intermetallic Co2RuIr9 in P4/mmm was studied in DFT (r2SCAN), where its D(EF) with spin-orbit interaction equals 0.87 per eV per atom and its cohesive energy with SOC equals 6.08 eV/atom.

the thorium palladium antimonide Th6PdSb2 in P-62m was studied in r2SCAN+rVV10, where its D(EF) with spin-orbit interaction equals 0.88 per eV per atom.

Within r2SCAN+rVV10, ordered YSb0.5P0.5 in R-3m is found to have a D(EF) with spin-orbit interaction of 0.13 per eV per atom.

Within DFT (r2SCAN), TaMn2Pd9 in P4/mmm is found to have a D(EF) with spin-orbit interaction of 0.51 per eV per atom.

the niobium iridium selenide Nb3Ir2Se10 in P-1 was studied in r2SCAN+rVV10, where its D(EF) with spin-orbit interaction equals 0.30 per eV per atom.

intermetallic Sc2Pd2Sn in R-3m was studied in DFT (r2SCAN), where its D(EF) with spin-orbit interaction equals 0.19 per eV per atom.

the terbium zirconium antimonide TbZrSb in I4/mmm was studied in r2SCAN+rVV10, where its D(EF) with spin-orbit interaction equals 0.94 per eV per atom.

intermetallic LaIr3Sn2 in P6/mmm was studied in DFT (r2SCAN), where its D(EF) with spin-orbit interaction equals 0.42 per eV per atom.